Simulation summary

r²SCAN gives Sn<sub>3</sub>TiHf<sub>4</sub>O<sub>16</sub> (Immm, no. 71) a volume of the conventional unit cell (48 atoms) of 582.7 Å³.

GGA-PBEsol predicts that Na3LiSr2O4 (Cm) has a cell volume V of 289.4 Å³, a number of formula units Z of 2 and a volume per atom of 14.47 Å³.

GGA-PBEsol predicts that ordered CdS<sub>0.5</sub>Te<sub>0.5</sub> (P6<sub>3</sub>mc, no. 186) has a volume of the unit cell of 234.4 Å³ and a number of atoms in the cell of 8.

GGA-PBEsol predicts that ZrGe<sub>2</sub> (Fddd, no. 70) has a unit cell volume of 422.8 Å³ and a number of atoms in the cell of 24.

r²SCAN gives BiLi<sub>3</sub> (P3m1, no. 156) a volume of the conventional unit cell of 398.0 Å³ and a number of atoms in the cell of 20.

MACE-MPA-0 (machine-learned potential) gives ReSr<sub>3</sub>O<sub>6</sub> (I4/m, no. 87) a unit cell volume (Z = 2) of 302.6 Å³ and a volume per atom of 15.13 Å³.

r²SCAN predicts that Lu<sub>2</sub>Ge<sub>2</sub>O<sub>7</sub> (P-1, no. 2) has a volume of the conventional unit cell of 269.5 Å³ and a number of formula units Z of 2.

GGA-PBE gives omega-Nb (P6/mmm, no. 191) a volume of the conventional unit cell of 55.46 Å³ and a number of atoms in the cell of 3.

r²SCAN+rVV10 predicts that InAu<sub>2</sub>AgTe<sub>4</sub> (I-42m, no. 121) has a volume of the unit cell of 499.8 Å³, a number of formula units Z of 2 and a volume per atom of 31.24 Å³.

HSE predicts that PbSi<sub>3</sub>CGe<sub>3</sub> (Pmm2, no. 25) has a unit-cell volume of 162.0 Å³ and a number of atoms in the cell of 8.

GGA-PBEsol gives Ga<sub>2</sub>Al<sub>3</sub>CoSc<sub>3</sub> (P-62m, no. 189) a cell volume (Z = 1) of 150.1 Å³.

SevenNet-l3i5 (machine-learned potential) gives Al<sub>2</sub>LiNaO<sub>4</sub> (C2/m, no. 12) a cell volume V of 145.8 Å³ and a number of atoms in the cell of 16.